First-principles data

Cd3ZnO4 (Pmn21)
functional: r2SCAN
rms displacement u_rms of Cd along [100] at T = 298 K: 0.109 Å
rms vibrational amplitude of Cd in the b direction at 298 K: 0.111 Å
Cd c-axis RMS displacement at 298 K: 0.112 Å
rms displacement u_rms of Zn along [100] at T = 298 K: 0.099 Å
rms vibrational amplitude of Zn in the b direction at 298 K: 0.101 Å
Zn c-axis RMS displacement at 298 K: 0.097 Å

Li2CuW2O8 (P-1)
functional: r2SCAN
rms displacement u_rms of Li along [100] at T = 298 K: 0.112 Å
rms vibrational amplitude of Li in the b direction at 298 K: 0.110 Å
Li c-axis RMS displacement at 298 K: 0.118 Å
rms displacement u_rms of Cu along [100] at T = 298 K: 0.083 Å
rms vibrational amplitude of Cu in the b direction at 298 K: 0.069 Å
Cu c-axis RMS displacement at 298 K: 0.097 Å

BaZrTeO6 (P-31c)
functional: r2SCAN
O c-axis RMS displacement at 298 K: 0.105 Å
u_rms,⊥c(O, 298 K): 0.101 Å

CaZnSi2N4 (I-4)
functional: r2SCAN
N c-axis RMS displacement at 298 K: 0.079 Å
u_rms,⊥c(N, 298 K): 0.067 Å

CuAlSeS (Cc)
functional: r2SCAN
rms displacement u_rms of Se along [100] at T = 298 K: 0.089 Å
rms vibrational amplitude of Se in the b direction at 298 K: 0.091 Å
Se c-axis RMS displacement at 298 K: 0.095 Å
rms displacement u_rms of S along [100] at T = 298 K: 0.090 Å
rms vibrational amplitude of S in the b direction at 298 K: 0.092 Å
S c-axis RMS displacement at 298 K: 0.087 Å

Mg2GeSe4 (I-42m)
functional: r²SCAN+rVV10
Mg c-axis RMS displacement at 298 K: 0.149 Å
u_rms,⊥c(Mg, 298 K): 0.125 Å
Ge c-axis RMS displacement at 298 K: 0.111 Å
u_rms,⊥c(Ge, 298 K): 0.118 Å
Se c-axis RMS displacement at 298 K: 0.139 Å
u_rms,⊥c(Se, 298 K): 0.122 Å

ZrTiN2 (P4/mmm)
functional: r2SCAN
Zr c-axis RMS displacement at 298 K: 0.055 Å
u_rms,⊥c(Zr, 298 K): 0.049 Å
Ti c-axis RMS displacement at 298 K: 0.065 Å
u_rms,⊥c(Ti, 298 K): 0.080 Å
N c-axis RMS displacement at 298 K: 0.063 Å
u_rms,⊥c(N, 298 K): 0.063 Å

Sr2BiScO6 (P21/c)
functional: r2SCAN
rms displacement u_rms of Sc along [100] at T = 298 K: 0.064 Å
rms vibrational amplitude of Sc in the b direction at 298 K: 0.063 Å
Sc c-axis RMS displacement at 298 K: 0.063 Å
rms displacement u_rms of O along [100] at T = 298 K: 0.088 Å
rms vibrational amplitude of O in the b direction at 298 K: 0.093 Å
O c-axis RMS displacement at 298 K: 0.090 Å

BaNi(SeO4)2 (R-3)
functional: r²SCAN+U
O c-axis RMS displacement at 298 K: 0.115 Å
u_rms,⊥c(O, 298 K): 0.099 Å

CaAgVO4 (Pnma)
functional: r2SCAN
rms displacement u_rms of Ag along [100] at T = 298 K: 0.117 Å
rms vibrational amplitude of Ag in the b direction at 298 K: 0.216 Å
Ag c-axis RMS displacement at 298 K: 0.122 Å
rms displacement u_rms of Ca along [100] at T = 298 K: 0.083 Å
rms vibrational amplitude of Ca in the b direction at 298 K: 0.100 Å
Ca c-axis RMS displacement at 298 K: 0.099 Å

polar lithium osmate
functional: r2SCAN
Li c-axis RMS displacement at 298 K: 0.144 Å
u_rms,⊥c(Li, 298 K): 0.098 Å
Os c-axis RMS displacement at 298 K: 0.048 Å
u_rms,⊥c(Os, 298 K): 0.047 Å
O c-axis RMS displacement at 298 K: 0.075 Å
u_rms,⊥c(O, 298 K): 0.070 Å

Sr3MgPtO6 (R-3c)
functional: r2SCAN
O c-axis RMS displacement at 298 K: 0.080 Å
u_rms,⊥c(O, 298 K): 0.083 Å

HoPO4 (I41/amd)
functional: r2SCAN
Ho c-axis RMS displacement at 298 K: 0.051 Å
u_rms,⊥c(Ho, 298 K): 0.063 Å
P c-axis RMS displacement at 298 K: 0.049 Å
u_rms,⊥c(P, 298 K): 0.062 Å
O c-axis RMS displacement at 298 K: 0.068 Å
u_rms,⊥c(O, 298 K): 0.085 Å

Y2Ti4O11 (C2/c)
functional: r2SCAN
rms displacement u_rms of Y along [100] at T = 298 K: 0.080 Å
rms vibrational amplitude of Y in the b direction at 298 K: 0.073 Å
Y c-axis RMS displacement at 298 K: 0.072 Å
rms displacement u_rms of Ti along [100] at T = 298 K: 0.071 Å
rms vibrational amplitude of Ti in the b direction at 298 K: 0.065 Å
Ti c-axis RMS displacement at 298 K: 0.069 Å

Ba3Rh2HfO9 (P-3m1)
functional: r2SCAN
Ba c-axis RMS displacement at 298 K: 0.073 Å
u_rms,⊥c(Ba, 298 K): 0.073 Å
Rh c-axis RMS displacement at 298 K: 0.049 Å
u_rms,⊥c(Rh, 298 K): 0.049 Å
Hf c-axis RMS displacement at 298 K: 0.052 Å
u_rms,⊥c(Hf, 298 K): 0.054 Å

K2LaBiTe4 (P2/m)
functional: r²SCAN+rVV10
rms displacement u_rms of Bi along [100] at T = 298 K: 0.120 Å
rms vibrational amplitude of Bi in the b direction at 298 K: 0.123 Å
Bi c-axis RMS displacement at 298 K: 0.133 Å
rms displacement u_rms of Te along [100] at T = 298 K: 0.116 Å
rms vibrational amplitude of Te in the b direction at 298 K: 0.111 Å
Te c-axis RMS displacement at 298 K: 0.116 Å

Gd(SeO3)Cl (Pnma)
functional: r2SCAN
rms displacement u_rms of Gd along [100] at T = 298 K: 0.108 Å
rms vibrational amplitude of Gd in the b direction at 298 K: 0.084 Å
Gd c-axis RMS displacement at 298 K: 0.088 Å
rms displacement u_rms of Se along [100] at T = 298 K: 0.104 Å
rms vibrational amplitude of Se in the b direction at 298 K: 0.102 Å
Se c-axis RMS displacement at 298 K: 0.104 Å

Ba2MnSi2O7 (P-421m)
functional: r²SCAN+U
O c-axis RMS displacement at 298 K: 0.093 Å
u_rms,⊥c(O, 298 K): 0.103 Å

La2AgGaSe5 (Cmc21)
functional: r²SCAN+rVV10
rms displacement u_rms of Ga along [100] at T = 298 K: 0.094 Å
rms vibrational amplitude of Ga in the b direction at 298 K: 0.115 Å
Ga c-axis RMS displacement at 298 K: 0.095 Å
rms displacement u_rms of Se along [100] at T = 298 K: 0.099 Å
rms vibrational amplitude of Se in the b direction at 298 K: 0.105 Å
Se c-axis RMS displacement at 298 K: 0.100 Å

Si(SeO3)2 (P21/c)
functional: r2SCAN
rms displacement u_rms of Si along [100] at T = 298 K: 0.062 Å
rms vibrational amplitude of Si in the b direction at 298 K: 0.077 Å
Si c-axis RMS displacement at 298 K: 0.071 Å
rms displacement u_rms of Se along [100] at T = 298 K: 0.068 Å
rms vibrational amplitude of Se in the b direction at 298 K: 0.079 Å
Se c-axis RMS displacement at 298 K: 0.074 Å

NiMn2O8 (P-3)
functional: r²SCAN+U+rVV10
Ni c-axis RMS displacement at 298 K: 0.114 Å
u_rms,⊥c(Ni, 298 K): 0.090 Å
Mn c-axis RMS displacement at 298 K: 0.105 Å
u_rms,⊥c(Mn, 298 K): 0.094 Å
O c-axis RMS displacement at 298 K: 0.137 Å
u_rms,⊥c(O, 298 K): 0.123 Å

ScInTe3 (Cmc21)
functional: r²SCAN+rVV10
rms displacement u_rms of Sc along [100] at T = 298 K: 0.114 Å
rms vibrational amplitude of Sc in the b direction at 298 K: 0.122 Å
Sc c-axis RMS displacement at 298 K: 0.119 Å
rms displacement u_rms of In along [100] at T = 298 K: 0.124 Å
rms vibrational amplitude of In in the b direction at 298 K: 0.160 Å
In c-axis RMS displacement at 298 K: 0.119 Å

GdCuO3 (Pnma)
functional: r2SCAN
rms displacement u_rms of O along [100] at T = 298 K: 0.090 Å
rms vibrational amplitude of O in the b direction at 298 K: 0.072 Å
O c-axis RMS displacement at 298 K: 0.075 Å

Sr3WO6 (R-3)
functional: r2SCAN
Sr c-axis RMS displacement at 298 K: 0.088 Å
u_rms,⊥c(Sr, 298 K): 0.081 Å
W c-axis RMS displacement at 298 K: 0.069 Å
u_rms,⊥c(W, 298 K): 0.067 Å
O c-axis RMS displacement at 298 K: 0.094 Å
u_rms,⊥c(O, 298 K): 0.089 Å

Sr6N2Te3 (R-3c)
functional: r²SCAN+rVV10
Sr c-axis RMS displacement at 298 K: 0.101 Å
u_rms,⊥c(Sr, 298 K): 0.104 Å
N c-axis RMS displacement at 298 K: 0.086 Å
u_rms,⊥c(N, 298 K): 0.100 Å
Te c-axis RMS displacement at 298 K: 0.110 Å
u_rms,⊥c(Te, 298 K): 0.096 Å

La2GeI2 (P-3m1)
functional: r²SCAN+rVV10
La c-axis RMS displacement at 298 K: 0.100 Å
u_rms,⊥c(La, 298 K): 0.091 Å
Ge c-axis RMS displacement at 298 K: 0.100 Å
u_rms,⊥c(Ge, 298 K): 0.094 Å
I c-axis RMS displacement at 298 K: 0.112 Å
u_rms,⊥c(I, 298 K): 0.124 Å

BaSnS2 (P21/c)
functional: r²SCAN+rVV10
rms displacement u_rms of Ba along [100] at T = 298 K: 0.134 Å
rms vibrational amplitude of Ba in the b direction at 298 K: 0.117 Å
Ba c-axis RMS displacement at 298 K: 0.106 Å
rms displacement u_rms of Sn along [100] at T = 298 K: 0.113 Å
rms vibrational amplitude of Sn in the b direction at 298 K: 0.136 Å
Sn c-axis RMS displacement at 298 K: 0.130 Å

dolomite (calcium magnesium dicarbonate)
functional: r2SCAN
O c-axis RMS displacement at 298 K: 0.111 Å
u_rms,⊥c(O, 298 K): 0.089 Å

Cs3MnO3 (P-1)
functional: r²SCAN+U
rms displacement u_rms of Cs along [100] at T = 298 K: 0.143 Å
rms vibrational amplitude of Cs in the b direction at 298 K: 0.140 Å
Cs c-axis RMS displacement at 298 K: 0.146 Å
rms displacement u_rms of Mn along [100] at T = 298 K: 0.102 Å
rms vibrational amplitude of Mn in the b direction at 298 K: 0.115 Å
Mn c-axis RMS displacement at 298 K: 0.115 Å

Sr3GeO5 (P4/ncc)
functional: r2SCAN
Sr c-axis RMS displacement at 298 K: 0.090 Å
u_rms,⊥c(Sr, 298 K): 0.093 Å
Ge c-axis RMS displacement at 298 K: 0.064 Å
u_rms,⊥c(Ge, 298 K): 0.076 Å
O c-axis RMS displacement at 298 K: 0.103 Å
u_rms,⊥c(O, 298 K): 0.108 Å

AgFeV2O7 (P-1)
functional: r²SCAN+U
rms displacement u_rms of Ag along [100] at T = 298 K: 0.134 Å
rms vibrational amplitude of Ag in the b direction at 298 K: 0.152 Å
Ag c-axis RMS displacement at 298 K: 0.169 Å
rms displacement u_rms of Fe along [100] at T = 298 K: 0.075 Å
rms vibrational amplitude of Fe in the b direction at 298 K: 0.081 Å
Fe c-axis RMS displacement at 298 K: 0.085 Å

BiNiB3O7 (Aem2)
functional: r²SCAN+U
rms displacement u_rms of Bi along [100] at T = 298 K: 0.067 Å
rms vibrational amplitude of Bi in the b direction at 298 K: 0.078 Å
Bi c-axis RMS displacement at 298 K: 0.064 Å
rms displacement u_rms of Ni along [100] at T = 298 K: 0.055 Å
rms vibrational amplitude of Ni in the b direction at 298 K: 0.056 Å
Ni c-axis RMS displacement at 298 K: 0.068 Å